Calculated properties

DFT-r2SCAN predicts that Hf4CAs2N (P-3m1) has a Fermi-level density of states of 0.32 per eV per atom. r2SCAN+rVV10 gives YGaBr (P-3m1) a Fermi-level density of states of 0.18 per eV per atom.